{"compound": "Al2GaZn4Mn4Mo2B2", "space_group": "Cmmm", "method": "DFT-r2SCAN", "largest atomic moment [μB]": 3.74, "magnetisation [T]": 0.00, "size of the spin polarisation at Fermi level [%]": 0.00, "lead of parallel spins over the best other order [meV per magnetic atom]": -30}
{"compound": "CsAsOF4", "space_group": "P21/c", "system": "at 300 K", "method": "DFT-r2SCAN", "median free path (heat carriers) [nm]": 4.7, "median speed (heat carriers) [km/s]": 1.4, "median lifetime (heat carriers) [ps]": 3.4}